DFT results

- BaSO4 (Pnma): r2SCAN stiffness coefficient c11 97.1 GPa, stiffness coefficient c12 51.8 GPa, stiffness coefficient c13 35.2 GPa, stiffness coefficient c22 83.4 GPa, stiffness coefficient c23 32.5 GPa, stiffness coefficient c33 110 GPa
- Ba3Ru2TaO9 (P63/mmc, no. 194): r2SCAN Ru spin moment magnitude (with SOC) 0.26 μB, total ms (with SOC) 1.00 μB per formula unit
- Ca3Cu2O4Cl2 (I4/mmm), at 300 K: r2SCAN a-axis lattice thermal conductivity 4.9 W/(m K), lattice thermal conductivity along [010] 4.9 W/(m K), LTC along the c-axis 1.2 W/(m K)
- ordered InSb0.75As0.25 (P-43m, no. 215): r²SCAN+rVV10, with independent particles film extinction coefficient at 193 nm 2.15, n (film, λ = 193 nm) 0.82